When SrCoSi (P4/nmm) is calculated with PBEsol+DMFT, the electronic specific-heat coefficient γ is 4.257 mJ/(mol K²).

When Nb₂Co (P-3m1) (under biaxial strain of -1% in the (0001) plane) is calculated with PBEsol+DMFT, the electronic specific-heat coefficient γ is 19.947 mJ/(mol K²).